tetragonal MgCaCs2As2 (space group P-4m2, no. 115) by HISS => cell volume V 203.0 Å³, number of atoms in the cell 6
monoclinic GaCdAgSe3 (space group Cm, no. 8) by PBEsol => unit cell volume (Z = 2) 307.4 Å³, volume per atom 25.62 Å³
monoclinic GaAl3Ge4Se4 (space group Pm, no. 6) by rVV10 => unit-cell volume 303.6 Å³, number of atoms in the cell 12, volume per atom 25.30 Å³
monoclinic SnPtSe4 (space group C2/m, no. 12) by r2SCAN+rVV10 => volume of the conventional unit cell (12 atoms) 285.2 Å³, volume per atom 23.77 Å³
monoclinic Bi2Ni2Pd2Zr3P2 (space group Pm, no. 6) by r2SCAN => volume of the conventional unit cell (11 atoms) 201.9 Å³, volume per atom 18.36 Å³
CuFeSe2 (space group P3m1) by PBEsol => cell volume 84.30 Å³, number of atoms in the cell 4, volume per atom 21.08 Å³
orthorhombic CdCuRbSe2 (space group Cmme, no. 67) by r2SCAN+rVV10 => unit cell volume 542.6 Å³, number of atoms in the cell 20, volume per atom 27.13 Å³
orthorhombic NbBiCa2O6 (space group Pmm2, no. 25) by r2SCAN+rVV10 => volume of the conventional unit cell (Z = 1) 161.4 Å³
rhombohedral Cd4Au2Ag (space group R-3m, no. 166) by r2SCAN => unit cell volume (hexagonal axes) 428.8 Å³, number of atoms in the cell 21
tetragonal Ga2RuCa (space group P4/mmm, no. 123) by PBEsol => unit cell volume (Z = 1) 69.45 Å³
cubic Ni3Li4H12 (space group Im-3m, no. 229) by r2SCAN => cell volume V (Z = 2) 262.2 Å³, volume per atom 6.900 Å³
gallium arsenide (GaAs) by r2SCAN => volume of the conventional unit cell 181.7 Å³, number of atoms in the cell 8
orthorhombic barium zincate (BaZnO2) (space group Pnma, no. 62) by r2SCAN => unit cell volume (16 atoms) 261.0 Å³
rhombohedral barium bismuthate by PET-OMat-S (machine-learned potential) => unit cell volume (hexagonal axes, Z = 6) 517.3 Å³
orthorhombic ZnInScSe3 (space group Cmcm, no. 63) by PBEsol => cell volume V (24 atoms) 560.8 Å³, volume per atom 23.37 Å³
cubic manganese ferrite (MnFe2O4) (space group Fd-3m, no. 227) by rigid-ion Morse (force field) => unit cell volume 604.2 Å³, number of formula units Z 8, volume per atom 10.79 Å³